First-principles data

According to r²SCAN+rVV10, orthorhombic CdSnSSe (Pmm2) has a density ρ of 5.915 g/cm^3, a mean distance to the closest neighbouring atom of 2.690 Å, an a-axis lattice constant of 3.978 Å, a unit cell dimension b of 4.056 Å, a c-axis lattice parameter of 11.91 Å and an average of the 5 shortest interatomic distances from the Cd site of 2.805 Å. According to r²SCAN+rVV10, CaLu2Te4 (R-3m) has a density ρ of 6.57 g/cm^3, an energy relative to the most stable decomposition products of 55 meV atom⁻¹ and a cohesive energy E_c of 4.66 eV atom⁻¹. As measured, CaLu2Te4 (rhombohedral) has a density of 6.42 g/cm³. According to r²SCAN+rVV10, a-Al0.37Si0.37Hf0.26O1.815 (remark: a learned potential made the glass) has a density ρ of 4.545 g/cm^3, a tensile modulus of 109.540 GPa, a mean cation coordination number of 4.744, an average nearest-neighbor bond length of 1.847 Å and an energy of formation from the elements of -3.220 eV atom⁻¹. At the GGA-PBEsol level, hexagonal MgTi2WN4 (P6_3/mmc) shows a density ρ of 7.77 g/cm^3, an energy relative to the most stable decomposition products of 239 meV atom⁻¹ and a total DOS at the Fermi energy of 0.74 per eV per atom. According to r²SCAN, monoclinic Sc6As5Se (C2/m) has a density ρ of 4.89 g/cm^3, an energy relative to the most stable decomposition products of -4 meV atom⁻¹, a cohesive energy E_c of 5.09 eV atom⁻¹ and a total DOS at the Fermi energy of 0.19 per eV per atom. According to r²SCAN+rVV10, monoclinic Y2TaPdS6 (P2_1/m) has a density ρ of 5.52 g/cm^3, an energy relative to the most stable decomposition products of 90 meV atom⁻¹, a cohesive energy E_c of 5.58 eV atom⁻¹ and a total DOS at the Fermi energy of 0.24 per eV per atom. According to r²SCAN+rVV10, orthorhombic Ba3ZnO4 (Pnma) has a density ρ of 6.44 g/cm^3, an energy relative to the most stable decomposition products of 80 meV atom⁻¹ and a cohesive energy E_c of 4.99 eV atom⁻¹. According to GGA-PBEsol, tetragonal MnAlSn (I4mm) has a density ρ of 7.369 g/cm^3, a mean distance to the closest neighbouring atom of 2.599 Å, an a-axis lattice constant of 3.230 Å, a c-axis lattice parameter of 8.666 Å and an average of the 14 shortest interatomic distances from the Sn site of 2.904 Å. At the r²SCAN+rVV10 level, amorphous Zr52Al24Si19Hf5 oxynitride with 36% N (remark: a learned potential made the glass) shows a density ρ of 4.897 g/cm^3, a tensile modulus of 161.182 GPa, a mean cation coordination number of 5.329, an average nearest-neighbor bond length of 2.033 Å and an energy of formation from the elements of -2.673 eV atom⁻¹. According to r²SCAN, SnGe8C (Cm) has a density ρ of 5.522 g/cm^3, a mean distance to the closest neighbouring atom of 2.303 Å, an a-axis lattice constant of 20.47 Å, a unit cell dimension b of 3.911 Å, a c-axis lattice parameter of 5.549 Å and a lattice angle β of the conventional cell of 105.5 °. At the r²SCAN level, orthorhombic Zr3Cu4Sn4 (Immm) shows a density ρ of 8.14 g/cm^3. According to r²SCAN+rVV10, a-In0.64Zn0.23W0.13O1.58 (remark: a learned potential made the glass) has a density ρ of 6.786 g/cm^3, a tensile modulus of 93.948 GPa, a mean cation coordination number of 5.336, an average nearest-neighbor bond length of 2.093 Å and an energy of formation from the elements of -1.837 eV atom⁻¹. At the r²SCAN level, tetragonal Cd3Be2O5 (I4/mmm) shows a density ρ of 7.04 g/cm^3, an energy relative to the most stable decomposition products of 265 meV atom⁻¹, a cohesive energy E_c of 4.18 eV atom⁻¹ and a total DOS at the Fermi energy of 0.04 per eV per atom. At the r²SCAN level, Ba2CdS3 (Pnma) shows a density ρ of 4.71 g/cm^3, an energy relative to the most stable decomposition products of -24 meV atom⁻¹ and a cohesive energy E_c of 4.25 eV atom⁻¹. At the r²SCAN+rVV10 level, a-La0.46Hf0.38Si0.16OxNy (N/(N+O) = 0.06) (remark: a learned potential made the glass) shows a density ρ of 6.85 g/cm^3. According to r²SCAN+rVV10, a-In0.29Zn0.29Sn0.25Ga0.17O1.48 (remark: a learned potential made the glass) has a density ρ of 6.215 g/cm^3, a tensile modulus of 111.215 GPa, a mean cation coordination number of 5.104, an average nearest-neighbor bond length of 2.047 Å and an energy of formation from the elements of -1.761 eV atom⁻¹.